Calculated properties

Within r2SCAN+D3(BJ), NbTeSe4 [#15] (remark: doubtful: the cell and its end members may not have kept one structure) is found to have an E_mix (ref. TeSe2 and NbSe2, both C2/m) of 64.96 meV/atom.